NaAcSbH (space group P-6m2), +1% uniaxial strain along [0001] | HSE | computed smallest direct gap 1.334 eV | energy relative to the unstrained cell 0.595 meV/atom | uniaxial stress, positive in tension 0.816 GPa
(100) CaAl$_{2}$Te$_{4}$ surface (space group I422), 4.0 Å film | HSE | computed smallest direct gap 2.966 eV
Bi4SSe3Te2 (space group R3m) | DD-RSH-CAM+SOC | computed smallest direct gap 0.203 eV
Li$_{2}$O (space group P4$_{2}$/mnm) | HSE | computed smallest direct gap 5.123 eV
C$_{4}$H$_{20}$Cl$_{6}$Ir$_{2}$O$_{6}$ (space group P-1), +3% uniaxial strain along [100], other dimensions held | r2SCAN+D3(BJ) | computed smallest direct gap 2.510 eV
rhombohedral Al$_{4}$C$_{3}$ (space group R-3m) | HSE | computed smallest direct gap 2.935 eV
8H-ZnS (space group P6$_{3}$mc), -1.2% biaxial strain in the (11-20) plane | LDA | computed smallest direct gap 2.076 eV; vs experimental value: unstrained ZnS (8H, P63mc): band gap 3.83 eV
ordered CsCl$_{0.5}$Br$_{0.5}$ (space group P4/mmm) | SCAN+rVV10 | computed smallest direct gap 5.010 eV
BaTi$_{2}$O$_{5}$ (space group Pnma), +1.6% uniaxial strain along [010] | B1WC | computed smallest direct gap 4.437 eV
ordered Si$_{0.5}$Ge$_{0.5}$ (space group Imm2), -2.4% biaxial strain in the (001) plane, other dimensions held | HSE | computed smallest direct gap 1.035 eV | energy relative to the unstrained cell 17.43 meV/atom | mean in-plane stress, positive in tension -5.198 GPa
LiTlO (space group R-3m) | vdW-DF3-opt1 | computed smallest direct gap 1.890 eV
Cs$_{2}$H$_{4}$AsPO$_{8}$ (space group C2) | DD-r2SCANH | computed smallest direct gap 8.857 eV